Formula & Symmetry & Method & Result \\
\hline
Sc3SeBr4Cl3 & P3m1 & r2SCAN+rVV10 & principal component of the electric field gradient at the scandium site 0.60 ×10²¹ V/m²; EFG asymmetry parameter η at the Sc site 0.12; Sc NQCC (absolute value) 3.21 MHz; highest Sc NQR frequency 0.686 MHz; principal component of the electric field gradient at the selenium site 0.24 ×10²¹ V/m²; EFG asymmetry parameter η at the Se site 0.00 \\
YCoAl$_{2}$ intermetallic & No. 63 & DFT-r2SCAN & principal component of the electric field gradient at the aluminum site 2.42 ×10²¹ V/m²; EFG asymmetry parameter η at the Al site 0.15; Al NQCC (absolute value) 8.57 MHz; highest Al NQR frequency 2.56 MHz \\